- Cr3Al4In4 [Cm]: HSE06 (remark: not the ground state) largest spin moment on one atom 3.944 μB
- CrO [P42/mmc], -1.6% biaxial strain in the (001) plane: PBEsol+SOC largest spin moment on one atom 2.966 μB, largest orbital moment on one atom, in size 0.014 μB
- Ba₂Ni₃O₅ [Immm], in the Ba₂Cu₃O₅ lattice: r²SCAN (remark: doubtful: two programs disagree under PBEsol) largest spin moment on one atom 1.621 μB
- PdF2-type nickel difluoride, ↑↑↓↓ spin order: PBEsol+U largest spin moment on one atom 1.730 μB, energy relative to the parallel start -15.20 meV per Ni atom [experimental value: NiF2 (rutile, P42/mnm): ordered moment = 2 μB (for Ni)]
- Mn₂GeCl₆ [C2/m], in the Mn₂GeBr₆ lattice: LDA largest spin moment on one atom 4.365 μB
- ilmenite-type sodium manganese trichloride, (112̄0) biaxial strain, ε = -1.5%: HSE06 largest spin moment on one atom 4.620 μB, energy relative to the unstrained cell 1.526 meV/atom, mean in-plane stress, positive in tension -0.700 GPa
- Cd₂NiO₃ [P3̄m1], ↑↑↓↓ spin order: PBEsol largest spin moment on one atom 1.480 μB, energy relative to the parallel start 13.00 meV per Ni atom, density of states within about 0.4 eV of the Fermi level 0.255 states/eV per atom
- BaRhTeO₆, (112̄0) thin film, ~8 Å thick, indexed on the ordered crystal's axes, outermost O replaced by Se: HISS largest spin moment on one atom 0.497 μB
- CuCr2Te4 [Fd-3m], spins tetrahedral: HSE06 largest spin moment on one atom 3.160 μB [experimental value: CuCr2Te4 (spinel, Fd-3m): ordered moment = 3.1118 μB (for Cr, 4.2 K, B site)]
- L21 CeAu₂In: PBEsol+SOC largest spin moment on one atom 0.429 μB, largest orbital moment on one atom, in size 0.355 μB
- manganese(II) hexafluorotitanate [R3̄]: r2SCAN+rVV10 largest spin moment on one atom 4.375 μB
- AgMnInTe3 [P1]: PBEsol largest spin moment on one atom 4.130 μB
- BaV2F6 [P-31m]: WC (remark: not the ground state) largest spin moment on one atom 2.566 μB
- wolframite-type manganese(II) molybdate: MS-PBEl largest spin moment on one atom 4.416 μB
- LiFeF4 [Cmmm], +1.6% uniaxial strain along [100], other dimensions held: r2SCANh largest spin moment on one atom 4.199 μB, energy relative to the unstrained cell 1.519 meV/atom, uniaxial stress, positive in tension 2.787 GPa
- ZrV₃S₅Te₃ [P3m1]: HSE06+D3(BJ) largest spin moment on one atom 1.403 μB